DFT results

A (001) slab of tetragonal Sc4Ru3Sn (P4/mmm) was studied in RPBE, where its RPBE-calculated nitrogen adsorption energy ΔE_N* equals -1.93 eV.
monoclinic KBi2NbSe6 (C2/m) was studied in SevenNet-0 (machine-learned potential), where its formation energy equals -0.62 eV/atom.